crystal & space group & theory & remark & result \\
\hline
V5NiPt4 & P4/mmm, no. 123 & DFT-r2SCAN & - & magnetic moment per formula unit 0.42 μB \\
InAsTe3 & P21/m, no. 11 & DFT-HSE06 & - & total spin moment 0.00 μB/formula unit \\
Cs2Cu2SiTe4 & Ibam & DFT-HSE06 & - & total magnetic moment 0.00 μB per formula unit \\
Y5Mn3Sb8 & R-3m, no. 166 & DFT-PBEsol & another spin order may be lower & total magnetization per formula unit 11.09 μB \\
W2Si3O12 & P1 & DFT-r2SCAN & - & net magnetic moment 0.00 μB per formula unit \\
Fe2Mo3O8 & P63mc & revPBE+D3 & D3 may have made this false & total magnetic moment 8.00 μB per formula unit \\
PbMnTi2O6 & P4/mmm & DFT-PBEsol & another spin order may be lower & magnetic moment 5.0 μB per formula unit \\
Sr4H4I3Br & P3m1 & r2SCAN+rVV10 & - & net moment per formula unit 0.00 μB \\
Y2CoAsO7 & Imma, no. 74 & DFT-r2SCAN & - & total spin moment 0.00 μB per formula unit \\
LiMgPO4 (lithium magnesium phosphate) & Cmcm, no. 63 & DFT-r2SCAN & - & total spin moment per formula unit 0.00 μB \\
CsNbOF4 & P4, no. 75 & r2SCAN+rVV10 & - & net magnetic moment 0.00 μB/formula unit \\
Hf5SnN8 & C2/m, no. 12 & DFT-r2SCAN & - & magnetic moment 0.00 μB per formula unit \\
NaSr7Ge8O24 & Pm-3m, no. 221 & DFT-r2SCAN & - & magnetic moment per formula unit 0.00 μB \\
Fe3Pt2Ni3 & Pmmm & DFT-r2SCAN & - & magnetic moment 12.43 μB/formula unit \\
Al2Cr2O9 & P-3m1, no. 164 & r2SCAN+rVV10 & - & magnetic moment 0.00 μB/formula unit \\
Li2SiF6 (lithium hexafluorosilicate) & P-31m, no. 162 & DFT-HSE06 & - & magnetic moment 0.00 μB per formula unit \\
CrSSe & P3m1, no. 156 & rev-vdW-DF2 & another spin order may be lower & magnetic moment per formula unit 2.13 μB \\
CePd2Al3 & P6/mmm, no. 191 & DFT-r2SCAN & - & magnetic moment 0.00 μB per formula unit \\
Fe4SbAs & Imma, no. 74 & DFT-r2SCAN & another spin order may be lower & total magnetic moment per formula unit 10.89 μB \\
KTh2ZrAs4 & R-3m, no. 166 & DFT-r2SCAN & - & total magnetic moment 0.00 μB per formula unit \\
Fe4CoNi15 & P4/mmm, no. 123 & DFT-PBEsol & another spin order may be lower & total magnetic moment 22.60 μB per formula unit \\
Mn3Si (trimanganese silicide) & Pmmn, no. 59 & DFT-PBEsol & doubtful & total spin moment per formula unit 0.46 μB \\
BaLaZnTaO6 & P21, no. 4 & DFT-HSE06 & - & total spin moment per formula unit 0.00 μB \\
L21 MnNi2Sb & - & DFT-PBEsol & - & total spin moment 3.86 μB per formula unit \\
Ti9B2N8 & R-3m & DFT-r2SCAN & - & total spin moment 0.00 μB/formula unit \\
YIr3Cu2 & P6/mmm, no. 191 & DFT-r2SCAN & - & net magnetic moment 0.00 μB/formula unit \\
LiFeAlF6 & P321, no. 150 & DFT-r2SCAN & another spin order may be lower & total spin moment 4.00 μB/formula unit \\
Ba4IrO6(O2) & P21/m & DFT-r2SCAN & - & total spin moment per formula unit 0.00 μB \\
ThFeCo3B & P6/mmm, no. 191 & DFT-r2SCAN & - & total spin moment per formula unit 4.16 μB \\
Ho2GeCl2 & P-3m1, no. 164 & DFT-HSE06 & 4f moments left out & total magnetic moment 0.00 μB per formula unit \\
orthoferrite SmFeO3 & Pnma & LAK & in its own antiferromagnetic order; 4f moments left out & total spin moment 0.00 μB/formula unit \\
Gd3GaO6 & Cmc21, no. 36 & DFT-r2SCAN & the magnetic order is undecided & net moment per formula unit 0.00 μB \\